Calculated properties

formula & symmetry & case & theory & remark & result & lab value \\
\hline
tetragonal Ti$_4$CdP$_4$S & I4/mmm & - & DFT-PBEsol & - & wavenumber of the lowest-lying optical phonon at the Brillouin zone centre (negative if imaginary) -73.18 cm⁻¹ & - \\
rhombohedral EuCO$_3$ & R-3c & - & r²SCAN+rVV10 & - & site magnetic moment (max.) 6.75 μ_B; J$_s$ 1.16 T; energy gain of the FM state over the most stable alternative spin configuration 2 meV per magnetic atom & - \\
orthorhombic intermetallic Fe$_3$CoBe$_2$ & Fmm2 & - & DFT-r2SCAN & - & net magnetic moment μ 1.49 μ_B/atom & - \\
cubic ordered Sn$_{0.75}$Si$_{0.25}$C & P-43m & - & DFT-PBEsol & - & birefringence n$_∥$ − n$_⊥$ relative to the optic axis 0.000 & - \\
trigonal bismuth telluride Bi$_2$Te & P-3m1 & ε$_{biax}$ = -0.75% in the (0001) plane & PBE+D3 & doubtful & density of states within about 0.4 eV of the Fermi energy 0.527 states/eV per atom & - \\
hexagonal titanium carbide TiC$_2$ & P6/mmm & in the TiB$_2$ lattice & DFT-r2SCAN & - & density of states within about 0.2 eV of the Fermi energy 0.385 states/eV per atom; average Fermi velocity 6.705 10⁵ m/s & - \\
orthorhombic Mn$_2$SbN$_3$ & Cmc2$_1$ & - & DFT-r2SCAN & - & largest altermagnetic splitting between spin-up and spin-down bands 0.36 eV; mean altermagnetic spin-splitting energy ⟨ΔE⟩ 0.046 eV; E(lowest non-altermagnetic order) − E(lowest altermagnetic order) 3.9 meV per magnetic atom & - \\
VNiAs & Pnma & - & DFT-PBE & - & calculated density 7.80 g/cc; decomposition energy (negative if stable) -7 meV per atom; cohesive energy per atom 4.77 eV/atom; N(E$_F$) 0.48 per eV per atom & - \\
Ba2AlS3Cl & P21/m & - & DFT-PBE & - & volume 30.9 Å3/atom & - \\
Al2S3 & R-3c & - & rSCAN & - & hole effective mass (harmonic mean over directions) 0.715 m₀ & - \\
tetragonal hafnium cobalt silicide HfCo$_2$Si$_2$ & I4/mmm & - & DFT-PBEsol & - & formation energy from the elements -0.84 eV/atom & - \\
tetragonal ZnLi$_2$GeO$_4$ & I-4m2 & - & DFT-r2SCAN & - & calculated density 5.06 g/cc; decomposition energy (negative if stable) 140 meV per atom; cohesive energy per atom 4.39 eV/atom & - \\
cubic diamond (C) & - & ε$_{biax}$ = +1% in the (001) plane & PET-OMAD-S+D3(BJ) (machine-learned potential) & - & total energy per atom referenced to zero strain 3.591 meV per atom; mean in-plane stress σ$_∥$ (positive = tensile) 10.35 GPa & - \\
TlMnF3 & Pm-3m & - & r²SCAN+U & - & calculated density 6.88 g/cc; decomposition energy (negative if stable) -38 meV per atom & density = 6.79 g/cm³ (cubic perovskite) \\
AlBNAs & R3m & +2.4% biaxial strain in the (10-10) plane, other dimensions held & PBE0 & - & computed E$_g$ 1.62 eV & - \\
TiOCl & Pmmn & - & rev-vdW-DF2 & - & formation energy from the elements -2.50 eV/atom & formation enthalpy = -184.2 kcal/mol, or -2.663 eV/atom (298 K) \\
hexagonal B$_2$NAs & P-6m2 & - & rVV10 & doubtful: the cell is unstable against strain in DFT & C$_{11}$ 180.0 GPa; C$_{12}$ 380.4 GPa; C$_{13}$ 1.51 GPa; C$_{33}$ 31.09 GPa; C$_{44}$ 7.57 GPa & - \\
rhombohedral yttrium iridium boride Y$_2$Ir$_5$B$_2$ & R-3m & - & DFT-PBE & - & shear modulus 96.9 GPa; Young modulus 253 GPa & - \\
tetragonal ordered CdS$_{0.5}$Se$_{0.5}$ & P-4m2 & ε$_{biax}$ = -1.6% in the (001) plane & DFT-PBEsol & - & hole effective mass (harmonic mean over directions) 0.181 m₀; arithmetic mean of the Voigt and Reuss shear moduli 15.75 GPa; isotropic Young's modulus in the Voigt–Reuss–Hill (VRH) scheme 43.39 GPa; C$_{11}$ 84.97 GPa; C$_{12}$ 36.72 GPa & - \\
sillenite TiBi$_{12}$O$_{20}$ & - & - & DFT-r2SCAN & - & electron effective mass for density of states calculations 1.54 m₀; smallest principal value of the conduction-band effective mass tensor 0.72 m₀; largest principal value of the conduction-band effective mass tensor 0.72 m₀; energy of the next band above the CBM at the same k-point, relative to the CBM 0.00 eV; DOS effective mass m$_d$* for holes 2.80 m₀; lowest hole effective mass in any crystal direction 1.37 m₀ & - \\
trigonal potassium lithium antimonide K$_2$Li$_3$Sb & P-3m1 & - & DFT-r2SCAN & - & net magnetic moment μ 0.07 μ_B/atom & - \\
Ca4TeS3 & Pm-3m & - & DFT-PBE & - & average electron effective mass 0.40 m₀ & - \\
3R-MoSSe & - & sheet, layer count 1 & r²SCAN+rVV10 & doubtful & surface ionization energy 6.21 eV & - \\
cubic lithium cobalt aluminum oxide LiCo$_4$AlO$_8$ & F-43m & - & DFT-r2SCAN & - & calculated density 5.29 g/cc; decomposition energy (negative if stable) -5 meV per atom; cohesive energy per atom 5.16 eV/atom & - \\
trigonal copper telluride CuTe & P-3m1 & - & r²SCAN+rVV10 & - & calculated density 6.76 g/cc; cohesive energy per atom 3.38 eV/atom; N(E$_F$) 0.525 per eV per atom & CuTe (Pmmn): cohesive energy = 578 kJ/mol (heats of formation); CuTe (orthorhombic, Pmmn): density = 7.09 g/cm³ (298 K) \\
rhombohedral titanium niobium molybdenum carbide TiNbMoC$_2$ & R3m & - & DFT-PBEsol & - & wavenumber of the lowest-lying optical phonon at the Brillouin zone centre (negative if imaginary) 152.2 cm⁻¹; basal-plane ρ$_e$-ph at 300 K 20.54 micro-ohm cm; phonon-limited resistivity along the c axis at 300 K 19.91 micro-ohm cm; λ 0.339; electron mean free path at 300 K 7.774 nm & - \\
tetragonal actinium niobium oxide AcNbO$_4$ & I4$_1$/a & - & r²SCAN+rVV10 & - & calculated density 7.03 g/cc; decomposition energy (negative if stable) -99 meV per atom; cohesive energy per atom 7.13 eV/atom & - \\
chalcopyrite AgGaS2 & I-42d & - & DFT-PBEsol & - & calculated density 4.796 g/cc; avg. NN distance r$_{NN}$ 2.340 Å; a-axis lattice constant 5.650 Å; average of the 4 shortest interatomic distances from the S site 2.394 Å & density = 4.72 g/cm³ (chalcopyrite, X-ray), a = 5.755, c = 10.28 Å (chalcopyrite, 298 K) \\
monoclinic lithium gold fluoride Li$_2$AuF$_6$ & C2/m & - & DFT-r2SCAN & - & calculated density 5.54 g/cc; decomposition energy (negative if stable) 53 meV per atom; cohesive energy per atom 3.33 eV/atom & - \\
cubic platinum germanide PtGe$_2$ & Fm-3m & - & DFT-r2SCAN & - & calculated density 10.38 g/cc; cohesive energy per atom 4.75 eV/atom; N(E$_F$) 0.368 per eV per atom & - \\
monoclinic manganese vanadium oxide MnVO$_3$ & Cc & - & r²SCAN+rVV10 & - & calculated density 5.11 g/cc; decomposition energy (negative if stable) 36 meV per atom; cohesive energy per atom 5.80 eV/atom & - \\
cubic BAs & - & ε$_{biax}$ = -3% in the (001) plane & DFT-r2SCAN & - & hole effective mass (harmonic mean over directions) 0.213 m₀; total energy per atom referenced to zero strain 27.78 meV per atom; mean in-plane stress σ$_∥$ (positive = tensile) -11.07 GPa & - \\